{"compound": "Ba3(AsO4)2", "space_group": "R-3m", "method": "AFQMC on cohesion (with the RPA's size correction)", "cohesive energy by AFQMC [eV per atom]": 5.18, "share of the cohesive energy that comes from correlation [%]": 42}
{"compound": "Mg3ZnS4", "space_group": "P-43m", "method": "AFQMC on cohesion (with the RPA's size correction)", "cohesive energy by AFQMC [eV per atom]": 3.78, "share of the cohesive energy that comes from correlation [%]": 29}